Computed values

r2SCAN+rVV10 predicts that tetragonal InPa2Sb3 (space group P-4m2) has a plasma frequency of 1.44 eV, a rms Fermi velocity of 2.09 ×10⁵ m/s, a resistivity times mean free path of 57.0 ×10⁻¹⁶ Ω m², a lowest plasma frequency of 1.29 eV, a highest plasma frequency of 1.70 eV and a resistivity times mean free path along best axis of 49.6 ×10⁻¹⁶ Ω m².